{"formula": "tetragonal Al₂ZnLa₃", "sg": "P4/mmm", "xc": "r2SCAN", "bulk modulus [GPa]": 49}